Sr₂FeSnO₆ (space group Fm3̄m); r2SCAN+U; net magnetization 0.40 μ_B/atom